DFT results

| compound | space group | theory | remark | result |
|---|---|---|---|---|
| MgTiCoNi | F-43m | r²SCAN | - | volume of the unit cell 213.8 Å³; number of atoms in the cell 16 |
| Al1 Cl3 | C2/m | r2SCAN+D3(BJ) | - | cell volume 354.8 Å³; number of formula units Z 4 |
| LuB<sub>2</sub>C<sub>2</sub> | Pbam | GGA-PBEsol | - | volume of the conventional unit cell 194.6 Å³; number of formula units Z 4 |
| low-temperature lithium arsenate | - | MACE-MPA-0+D3(BJ) (machine-learned potential) | - | volume of the conventional unit cell (16 atoms) 169.6 Å³ |
| TaC (tantalum carbide) | P6<sub>3</sub>/mmc | r²SCAN | - | unit cell volume (24 atoms) 266.4 Å³ |
| AgHg<sub>2</sub>AlTe<sub>4</sub> | I-42m | r2SCAN+rVV10 | - | volume of the conventional unit cell 518.9 Å³; number of atoms in the cell 16 |
| Ge3Sn | P-4m2 | vdW-DF | - | unit cell volume (4 atoms) 116.7 Å³ |
| MnNi<sub>6</sub>AlH | P4mm | r²SCAN | - | volume of the unit cell (9 atoms) 90.81 Å³ |
| NbVO<sub>2</sub>Br<sub>4</sub> | C2 | r2SCAN+rVV10 | - | unit cell volume 358.4 Å³; number of formula units Z 2; volume per atom 22.40 Å³ |
| ZnSi<sub>3</sub>P<sub>2</sub> | I-4m2 | LAK | - | volume of the conventional unit cell 238.0 Å³; number of atoms in the cell 12 |
| CdGd<sub>3</sub>O | R-3m | SevenNet-0 (machine-learned potential) | - | unit cell volume (hexagonal axes) 344.1 Å³; number of formula units Z 3 |
| NbPtGe | Pnma | PET-OMat-S (machine-learned potential) | - | unit cell volume (Z = 4) 195.7 Å³ |
| Co<sub>2</sub>NCl | P3m1 | PET-OMat-S (machine-learned potential) | - | unit cell volume 51.56 Å³; number of atoms in the cell 4 |
| MgTiAuAg | F-43m | TM | - | volume of the unit cell 270.4 Å³; number of formula units Z 4; volume per atom 16.90 Å³ |
| Mn<sub>6</sub>SSe<sub>2</sub>Te<sub>3</sub> | Pm | MACE-MPA-0 (machine-learned potential) | not the ground state | conventional cell volume 347.2 Å³; number of formula units Z 1 |
| PNO2F6 | C2/m | LDA | - | unit cell volume (Z = 2) 211.7 Å³ |
| CdSn<sub>2</sub>O<sub>3</sub> | C2/m | GGA-PBE | - | unit cell volume 448.0 Å³; number of formula units Z 4 |
| MnVO<sub>3</sub> | R-3 | r²SCAN | - | unit cell volume (hexagonal axes) 311.4 Å³; number of formula units Z 6; volume per atom 10.38 Å³ |
| InGaAlN<sub>3</sub> | Pmm2 | GGA-PBEsol | - | conventional cell volume (Z = 2) 147.5 Å³; volume per atom 12.29 Å³ |
| Be<sub>2</sub>Zn<sub>2</sub>Se<sub>3</sub>Te | R3m | HSE06 | - | unit cell volume (hexagonal axes) 514.7 Å³; number of formula units Z 3 |
| ordered Ga<sub>0.2</sub>Al<sub>0.8</sub>As | I-4m2 | GFN1-xTB (tight binding) | - | unit cell volume (20 atoms) 442.7 Å³; volume per atom 22.14 Å³ |
| CoNi<sub>2</sub>Ir | Pmm2 | r²SCAN | - | volume of the conventional unit cell 47.08 Å³; number of atoms in the cell 4 |
| SrCaMgAsP | Cmc2<sub>1</sub> | HISS | - | conventional cell volume (Z = 4) 510.8 Å³ |
| TiVO<sub>4</sub> | P2<sub>1</sub>2<sub>1</sub>2<sub>1</sub> | GGA-PBEsol | - | cell volume V (24 atoms) 246.5 Å³ |